We ran PBEsol on Cu substituting for Ni in Ni3C (P6322) (1 in 18) and found that its N(E) within ~0.4 eV of EF is 0.641 states/eV per atom. We ran r2SCAN on FePbGe (Pbcm, orthorhombic) and found that its N(E) within ~0.4 eV of EF is 0.641 states/eV per atom, its spin polarization ratio near the Fermi energy is -32.04 % and its maximum atom-resolved spin moment is 2.701 μ_B. When In2Al4N3As3 (P3m1) (on the lattice of Ga2Al4N3As3) is calculated with PBEsol, the N(E) within ~0.4 eV of EF is 0.129 states/eV per atom. We ran r2SCAN on ScZr₁₂Al₃ (P4/mmm, tetragonal) and found that its N(E) within ~0.4 eV of EF is 0.993 states/eV per atom.